formula	space group	functional	remark	result
As$_{3}$B$_{21}$BeSi$_{3}$	Cm, no. 8	r²SCAN+rVV10	-	net magnetic moment 0.00 μB/formula unit
MnFe2MgN	P4/mmm	LDA+SOC	another spin order may be lower	magnetic moment 3.19 μB per formula unit